Formula  Symmetry  Functional  Result
Hf3Si4Zr  Pm, monoclinic  PET-OMat-S (machine-learned potential)  unit cell volume 138.4 Å³; number of formula units Z 1
TeI2  C2/m  r2SCAN+rVV10  unit cell volume 238.3 Å³; number of formula units Z 2
indium monophosphide (InP)  -  GFN1-xTB (tight binding)  unit cell volume (Z = 4) 213.3 Å³
BaCr2O4  Pmmn, orthorhombic  r2SCAN+U  cell volume V 377.4 Å³; number of atoms in the cell 28
Ca2N3Ta  Cmc2_1, orthorhombic  r2SCAN  unit cell volume 389.0 Å³; number of atoms in the cell 24
Al3Ga4InSb8  R3m, rhombohedral  PBEsol  unit cell volume (hexagonal axes, 48 atoms) 1417 Å³
CaHfNb2O8  I-4m2, tetragonal  rSCAN  cell volume 326.1 Å³; number of formula units Z 2; volume per atom 13.59 Å³
pyrolusite (manganese(IV) oxide)  -  SevenNet-l3i5 (machine-learned potential)  volume of the conventional unit cell 58.37 Å³; number of formula units Z 2